Computed values

crystal & space group & case & theory & remark & defect formation enthalpy ΔH$_{f}$ [eV] \\
\hline
ScSbSeTe$_{2}$ & C2/m & neutral Te antisite on the Se site (Te$_{Se}$) (next to 6 Sb), relative to the pure elements, supercell of 30 atoms & HSE06+D3(BJ) & doubtful: it includes the strain energy of another functional's geometry & 0.42 \\
Si$_{2}$GeSn & P$\bar{3}$m1 & neutral missing Si atom (v$_{Si}$) (next to 1 Ge and 3 Sn), relative to the pure elements, supercell of 32 atoms & PBEsol & - & 1.21 \\
Sr$_{3}$LaCu$_{2}$O$_{8}$ & Amm2 & neutral missing La atom (v$_{La}$), La-rich & r2SCAN & - & 11.99 \\
Co$_{4}$PtAl$_{5}$ & P4/mmm & neutral missing Al atom (v$_{Al}$) (site 1 of 3), relative to the pure elements, supercell of 40 atoms & SOGGA & doubtful: it includes the strain energy of another functional's geometry & 3.83 \\
Mo$_{4}$Co$_{3}$ & Cmmm & neutral Mo antisite on the Co site (Mo$_{Co}$), 28-atom supercell, Co-rich conditions & PBEsol & - & 0.83 \\
KAgCdS$_{2}$ & P2/c & neutral interstitial S (S$_{i}$), relative to the pure elements, supercell of 30 atoms & PBEsol+D3(BJ) & doubtful: it includes the strain energy of another functional's geometry & -0.04 \\
Sr$_{2}$GeTe$_{4}$ & Ama2 & neutral missing Te atom (v$_{Te}$) (site 2 of 3), relative to the pure elements, supercell of 28 atoms & PET-OMat-S (machine-learned potential) & - & 1.32 \\
TaNiPt & Pmmn & neutral missing Ni atom (v$_{Ni}$), Ni-rich & r2SCAN & - & 1.94 \\